r2SCAN+rVV10 with HSE06 band edges run on C2/c BiVO4(010) on Fm-3m Rb2PtCl6(100) finished: valence band step from the substrate to the film = -0.80 eV
r2SCAN+rVV10 with HSE06 band edges run on film of cubic NaBr(110) on tetragonal K₂PtCl₄(001), coincidence cell 2 finished: valence band step from the substrate to the film = -0.951 eV, conduction band step from the substrate to the film = 1.32 eV